Computed values

MnW3B8 (space group Fmmm); r²SCAN (remark: not the ground state; doubtful: the cell and its end members may not have kept one structure); energy of mixing ΔE_mix (reference states: MnB2 and WB2, both in space group P6/mmm): -41.93 meV/atom